| compound | space group | method | result |
|---|---|---|---|
| tetragonal TaNbC$_{2}$ | P4/mmm, No. 123 | DFT (PBEsol) | unit cell volume 43.93 Å³; number of formula units Z 1 |
| ZrTi4Se10 | P-3m1 | rVV10 | unit cell volume 346.4 Å³; number of atoms in the cell 15; volume per atom 23.09 Å³ |
| NdMg2Ga4 | Immm | DFT (r2SCAN) | unit cell volume (Z = 2) 296.2 Å³ |
| monoclinic KCu$_{2}$S$_{2}$ | C2/m, No. 12 | DFT (PBE) | unit cell volume (20 atoms) 400.2 Å³ |
| trigonal Sn$_{2}$Ge$_{2}$S$_{7}$Se | P3m1, No. 156 | DFT (LDA) | unit cell volume 246.8 Å³; number of formula units Z 1 |
| tetragonal Ca$_{3}$Ni$_{2}$In$_{5}$ | P4/mbm, No. 127 | DFT (r2SCAN) | unit cell volume 451.4 Å³; number of atoms in the cell 20; volume per atom 22.57 Å³ |
| triclinic C$_{8}$H$_{12}$ClCu | P-1, No. 2 | r2SCAN+rVV10 | unit cell volume (Z = 2) 406.1 Å³ |
| diamond-cubic Ge | Fd-3m | DFT (PBE) | unit cell volume (8 atoms) 191.2 Å³ |